formula, symmetry, system, method, result
monoclinic CoFeS₄, #14, -, r2SCAN + SOC, net spin magnetization 0.14 T
rhombohedral RbNaTlSb, #160, 121Sb Mössbauer spectrum, r2SCAN+rVV10, Sb isomer shift relative to InSb 0.22 mm/s; quadrupolar coupling constant at the Sb nucleus 2.21 mm/s; electric field gradient (EFG) V_zz at antimony nuclei -5.04 ×10²¹ V/m²; η_Q(Sb) 0.00
Zn2TiO4, P4322, O on Zn's site, "r2SCAN, against HSE06's band edges", depth of the donor charge transition level from the CBM 2.91 eV; depth of the defect's deepest level from the nearer band edge 1.25 eV
K2PbZrTe4, P2/m, -, r2SCAN shifted to the HSE06 gap + SOC, calculated absorption onset relative to the band gap 0.35 eV; absorption threshold for vertical transitions at α = 10 μm⁻¹ 1.64 eV; direct optical absorption coefficient α at λ = 589 nm 34 per μm; ideal solar cell efficiency for a 0.5 μm thick absorber with direct absorption only 15.2 %